Simulation summary

crystal & space group & case & functional & remark & result & expt. \\
\hline
Ba₃B₁₂Se₂ & I4/mmm, #139 & - & r2SCAN meta-GGA & - & crystal density 4.67 g/cm3; signed distance to the hull of all other phases (positive above) 23 meV atom⁻¹; cohesion energy 5.77 eV per atom & - \\
CuNi₃O₄ & I4/mcm, #140 & - & r2SCAN+U & - & crystal density 6.82 g/cm3; signed distance to the hull of all other phases (positive above) 30 meV atom⁻¹ & - \\
normal spinel Mg₂SnO₄ & - & - & r2SCAN meta-GGA & - & crystal density 4.90 g/cm3; signed distance to the hull of all other phases (positive above) 35 meV atom⁻¹; cohesion energy 5.04 eV per atom & density = 4.74 g/cm³ \\
ordered ZnS₀.₇₅Te₀.₂₅ & I-42m, #121 & - & r2SCAN meta-GGA & - & crystal density 4.665 g/cm3; avg. NN distance rNN 2.379 angstrom; a-axis length 5.577 angstrom; unit-cell edge length c 11.11 angstrom; mean interatomic distance between sulfur and its 4 nearest neighbouring atoms 2.359 angstrom & - \\
NiAs-type TiAs & P63/mmc & no spin & r2SCAN+rVV10 & - & crystal density 5.84 g/cm3; cohesion energy 5.06 eV per atom; total density of states (TDOS) at EF 0.79 per eV per atom & - \\
Sb18IF53 & P1 & - & optB86b-vdW & - & crystal density 4.55 g/cm3; signed distance to the hull of all other phases (positive above) 17 meV atom⁻¹ & - \\
Co3ZnSi2 & P4/mmm & - & r2SCAN meta-GGA & - & crystal density 7.66 g/cm3; signed distance to the hull of all other phases (positive above) 22 meV atom⁻¹; cohesion energy 4.48 eV per atom; total density of states (TDOS) at EF 0.30 per eV per atom & - \\
LaSr3Pd & I4mm & - & r2SCAN meta-GGA & - & crystal density 3.800 g/cm3; avg. NN distance rNN 2.916 angstrom; a-axis length 6.114 angstrom; unit-cell edge length c 11.88 angstrom; average La-site bond length (first coordination sphere) 2.688 angstrom & - \\
amorphous Zr53Pb24Ti23 oxide & - & - & r2SCAN+rVV10 & a learned potential made the glass & mass per unit volume 5.870 g/cm3; elastic modulus 84.8 GPa; mean coordination of the cations 5.88; average bond length 2.175 angstrom; ΔE_form -3.14 eV per atom & - \\
BaNi₅Ga₃ & P-6m2, #187 & - & r2SCAN meta-GGA & - & crystal density 7.56 g/cm3; signed distance to the hull of all other phases (positive above) 45 meV atom⁻¹; cohesion energy 4.07 eV per atom; total density of states (TDOS) at EF 0.57 per eV per atom & - \\
La6Sn3O2 & I4/mmm & - & r2SCAN meta-GGA & - & crystal density 6.30 g/cm3; signed distance to the hull of all other phases (positive above) 28 meV atom⁻¹; cohesion energy 5.25 eV per atom; total density of states (TDOS) at EF 0.49 per eV per atom & - \\
MgTcO₃ & R3c, #161 & - & r2SCAN meta-GGA & - & crystal density 5.35 g/cm3; signed distance to the hull of all other phases (positive above) 11 meV atom⁻¹; cohesion energy 5.48 eV per atom & - \\
GdMnNi₂Cu₂ & Cmmm, #65 & - & r2SCAN meta-GGA & - & crystal density 8.65 g/cm3; signed distance to the hull of all other phases (positive above) 12 meV atom⁻¹; cohesion energy 4.30 eV per atom; total density of states (TDOS) at EF 0.44 per eV per atom & - \\
Ba₂IrSiO₆ & Fm-3m, #225 & - & r2SCAN meta-GGA & - & crystal density 8.26 g/cm3; signed distance to the hull of all other phases (positive above) 310 meV atom⁻¹; cohesion energy 5.55 eV per atom; total density of states (TDOS) at EF 0.33 per eV per atom & - \\
Ca₂Mg & Pnma, #62 & spin-paired calculation & r2SCAN+rVV10 & - & crystal density 1.65 g/cm3; cohesion energy 2.12 eV per atom; total density of states (TDOS) at EF 1.062 per eV per atom & - \\
amorphous Te-Se-Sb (35 at.% Se and 27 at.% Sb, balance Te) & - & - & r2SCAN+rVV10 & a learned potential made the glass & mass per unit volume 5.545 g/cm3; elastic modulus 21.705 GPa; average coordination number Z 2.470; average bond length 2.738 angstrom; ΔE_form -0.059 eV per atom & - \\
spinel MnFe₂O₄ & - & - & r2SCAN+U & - & crystal density 4.93 g/cm3 & density = 5.03 g/cm³ (spinel) \\
YMgAuO3 & C2/m & - & r2SCAN meta-GGA & - & crystal density 5.95 g/cm3; signed distance to the hull of all other phases (positive above) 160 meV atom⁻¹; cohesion energy 5.46 eV per atom & - \\
proustite Ag₃AsS₃ & - & - & r2SCAN meta-GGA & - & crystal density 5.41 g/cm3; signed distance to the hull of all other phases (positive above) -6 meV atom⁻¹; cohesion energy 3.07 eV per atom & density = 5.53 g/cm³ \\
Sr3Ir2O7 & I4/mmm & - & r2SCAN meta-GGA & - & crystal density 7.94 g/cm3 & - \\
Ba₃Pd₂Hg₃ & Cmcm, #63 & - & r2SCAN meta-GGA & - & crystal density 8.47 g/cm3; signed distance to the hull of all other phases (positive above) 6 meV atom⁻¹; cohesion energy 2.58 eV per atom; total density of states (TDOS) at EF 0.59 per eV per atom & - \\